First-principles data

VZn15 [P-6m2] was studied in DFT (r2SCAN), where its cell volume V (16 atoms) equals 227.4 Å³.